Computed values

ordered In0.5Al0.5N (space group Pna2_1), iron interstitial by the study of a defect (r2SCAN, against HSE06's band edges) => defect's formation energy in mid-gap, under the growth that favours it 2.95 eV, interstitial's formation energy in mid-gap, from its element 2.85 eV
BaLaGaHfO6 (space group R3), copper interstitial by the study of a defect (r2SCAN, against HSE06's band edges) => defect's formation energy in mid-gap, under the growth that favours it 3.78 eV, mid-gap cost of interstitial Cu from its element 3.78 eV